Computed values

compound	functional	plasma frequency along a [eV]	plasma frequency along b [eV]	plasma frequency along c [eV]	highest plasma frequency of any direction [eV]
shandite-type Pb$_{2}$Pd$_{3}$S$_{2}$	r²SCAN+rVV10	1.73	1.73	2.12	2.12